Computed values

formula; symmetry; case; functional; remark; result; experiment
Sc₃Fe; Immm, #71; -; r²SCAN; With all its spins parallel, the crystal lies 36 meV per spin above this order in r2SCAN, which is far more than in the model. So its spins don't follow the model, and none of these values can be relied on; "AFM–PM transition temperature TN 232 K; mean-field ordering temperature 646 K; Curie-Weiss temperature θCW 545 K"; -
Sr₂Bi₂Se₇; Imma, #74; -; GGA-PBEsol; -; lowest zone-center optical phonon frequency (negative if imaginary) -135.6 1/cm; -
GeV2Br6; C2/m; -; r2SCAN+U+rVV10; -; net magnetization 0.00 Bohr magnetons per atom; -
TeSe₃O; P1, #1; -; r2SCAN+rVV10 and r2SCAN; -; "dominant Raman mode frequency 167 1/cm; area fraction of the most intense Raman line in per cent 18; Raman efficiency dS/dΩ of the most intense line 15000 ×10⁻⁹ per cm per sr; total Raman scattering efficiency 84000 ×10⁻⁹ per cm per sr; orientationally averaged clamped-ion permittivity 8.71"; -
Hf₂PdSi₂; P4/mbm, #127; -; WC; -; calculated band gap 0.00 eV; -
PZT 50/50; P4mm, #99; -; r²SCAN; -; "pressure derivative of the band gap -0.1 meV/GPa; calculated V(dE_g/dV) 0.01 eV; hydrostatic bulk modulus 95.7 GPa"; PbZr0.5Ti0.5O3 (alloy): bulk modulus 76 GPa (ceramic, sample possibly porous)
tungsten monohydride; P6₃/mmc, #194; -; r²SCAN; -; ρλ product along the least favorable axis 19.4 ×10⁻¹⁶ Ω m²; -
D024 TiPt₃; P6₃/mmc, #194; +2.25% shear, axes [0001] and [112̄0]; optPBE-vdW; -; calculated band gap 0.00 eV; -
BaCuH₃; Cmc2₁, #36; -; HSE06; -; calculated band gap 2.44 eV; -
Mn; Cmcm; -; r²SCAN; -; "elastic constant C44 55.9 GPa; elastic constant C55 19.4 GPa; elastic constant C66 18.3 GPa"; -
C₁₈H₁₂CuIN₆S₂; P1̄, #2; -; r2SCAN+rVV10; -; "E_above_hull 252 meV/atom; E_coh 5.13 eV per atom; density 1.93 g/cc; DFT+SOC formation energy 0.052 eV per atom"; -
ordered GeSe₀.₅S₀.₅; Pmc2₁, #26; holes; r2SCAN + spin-orbit coupling; The undoped crystal's own electrons and holes change the coefficient by 10 μV/K or more up to 10¹⁸ per cm³ at 900 K, and the second set's often at heavier doping and lower temperature too. Those values hang on the gap, and on giving electrons and holes the same relaxation time. r2SCAN usually makes a gap too narrow. HSE06 gives these bands a gap of 1.51 eV; "thermoelectric power at room temperature and a carrier density of 1e+18 cm⁻³ 576 μV/K; thermoelectric power at room temperature and a carrier density of 1e+19 cm⁻³ 379 μV/K; thermoelectric power at room temperature and a carrier density of 1e+20 cm⁻³ 193 μV/K; thermoelectric power at room temperature and a carrier density of 1e+21 cm⁻³ 66 μV/K"; -